1. CaMgAu4Zn2 in R-3m, #166: DFT (r2SCAN) bulk modulus B0 72 GPa
2. VBr3 in P-1, at 600 K: r2SCAN+U+rVV10 κph ∥ a 1.5 W/m-K, κph ∥ b 1.4 W/m-K, κph ∥ c 0.62 W/m-K
3. SrCeV2O8 in I-4m2, #119: hybrid DFT (HSE06) calculated bandgap 3.07 eV
4. Ba3Ag2Zn in Pnma: DFT (r2SCAN) Fermi-level density of states 0.76 per eV per atom
5. YHf2Cu6 in P6/mmm, #191: DFT (r2SCAN) plasma frequency ωp 4.59 eV, vF,rms 4.61 ×10⁵ m/s, product of electrical resistivity ρ and carrier mean free path λ 12.1 ×10⁻¹⁶ Ω m², lowest free-carrier plasma energy 4.31 eV, largest principal plasma frequency 4.72 eV, product of bulk resistivity and mean free path (ρ0λ) along the optimal axis 12.0 ×10⁻¹⁶ Ω m²
6. LaRu2As2 in I4/mmm, dilute Mn solute: DFT (r2SCAN) (remark: it replaces Ru; with a chemical potential of 0.0 eV for the replaced atom) solution energy E_sol (elemental solute reference) 0.43 eV
7. ZrBi2 in Pnnm, #58: r2SCAN+rVV10 bulk modulus B0 78 GPa
8. NaBiHf2O6 in R3, #146, +2% uniaxial strain along [11-20]: hybrid DFT (HSE06) calculated bandgap 4.46 eV
9. IrB in Cmcm, (100) surface: learned potential, on a structure that it relaxed and DFT didn't hydrogen adsorption energy predicted by a machine-learning interatomic potential on a structure optimised by the potential rather than by DFT -0.47 eV, sulfur adsorption energy predicted by a machine-learning interatomic potential on a structure optimised by the potential rather than by DFT -0.56 eV, chlorine adsorption energy predicted by a machine-learning interatomic potential on a structure optimised by the potential rather than by DFT -1.17 eV, adsorption energy of CO predicted by a machine-learned interatomic potential on its own optimized structure, with no DFT optimization -0.78 eV, fluorine adsorption energy predicted by a machine-learning interatomic potential on a structure optimised by the potential rather than by DFT -1.36 eV, phosphorus adsorption energy predicted by a machine-learning interatomic potential on a structure optimised by the potential rather than by DFT -0.12 eV
10. CuNiRhO4 in Imma, #74: r2SCAN+U shortest Cu–O bond length 1.94 angstrom, shortest Rh–O bond length 1.99 angstrom, shortest Ni–O bond length 2.00 angstrom
11. BaCaSbF in P4/nmm, #129: DD-PBE0 calculated bandgap 2.08 eV
12. chalcopyrite ZnSnAs2 in I-42d, Te substituting for Zn, 1 in 8: WC (remark: doubtful: it includes the strain energy of another functional's geometry) substitution energy E_sub 2.73 eV
13. barium cyanate in R-3c, #167, at 300 K: DFT (r2SCAN) lattice thermal conductivity along the a axis within a single 100 nm grain 1.3 W/m-K, intragranular κ_lat along the b axis (grain size 100 nm) 1.3 W/m-K, single-grain lattice thermal conductivity κl (c axis, 100 nm grain) 0.94 W/m-K
14. ordered CoPSe0.75S0.25 in R3, #146: r2SCAN+rVV10 calculated bandgap 1.17 eV
15. interface of GaSb0.75As0.25 with Al0.5In0.5As grown on InP(110): HSE06+SOC conduction band offset ΔEc (positive if lower in the first layer) -0.182 eV, valence band offset ΔEv (positive if lower in the second layer) 0.933 eV, calculated band gap Eg of the first layer 0.669 eV, calculated band gap Eg of the second layer 1.420 eV
16. YRhPd2Ga4 in R-3m, #166: DFT (r2SCAN) bulk resistivity times mean free path along the axis where the product is largest 30.2 ×10⁻¹⁶ Ω m²
17. Y6As2PSe3 in C2/m: DFT (r2SCAN) shear modulus μ 53.8 GPa, E 132 GPa, Poisson's ratio 0.23, density 5.46 g cm⁻³, modulus of hydrostatic compression 81.9 GPa, universal anisotropy index A^U 0.71
18. Mg2Ni12P7 in P-3: DFT (r2SCAN) ε2^inter(0.5 eV) 65, ε2^inter(0.75 eV) 49, ε2^inter(1 eV) 35, ε2^inter(1.25 eV) 26, ε2^inter(1.5 eV) 21, ε2^inter(2 eV) 17
19. Li2C6H4O8S2·2H2O in P-1, Cl on O's site, site 2i at 0.11 0.86 0.65, in equilibrium with the phases into which the crystal would decompose: r2SCAN+rVV10 with HSE06 band edges energy of defect formation with the Fermi level at the gap centre 2.40 eV
20. CuAl2-type Ta2Ni, (103) facet, no spin: DFT (r2SCAN) vacuum work function 4.16 eV
21. Na2LiBiI6 in R3, #146: r2SCAN+rVV10 enthalpy of formation -1.05 eV atom⁻¹
22. vacancy-ordered double perovskite cesium tellurium chloride, positive charge carriers (holes): HSE06+SOC thermopower at 900 K for a doping level of 1e+18 cm⁻³ 772 μV/K, thermopower at 900 K for a doping level of 1e+19 cm⁻³ 574 μV/K, thermopower at 900 K for a doping level of 1e+20 cm⁻³ 374 μV/K, thermopower at 900 K for a doping level of 1e+21 cm⁻³ 169 μV/K
23. Na2Er2B2TeO10 in P2_1/c, #14, (010) facet: DFT (r2SCAN) surface formation energy 0.77 J/m2
24. RbNaTiO3 in C2/c, #15, positive charge carriers (holes): r2SCAN+SOC thermopower at 300 K for a doping level of 1e+18 cm⁻³ 747 μV/K, thermopower at 300 K for a doping level of 1e+19 cm⁻³ 549 μV/K, thermopower at 300 K for a doping level of 1e+20 cm⁻³ 354 μV/K, thermopower at 300 K for a doping level of 1e+21 cm⁻³ 175 μV/K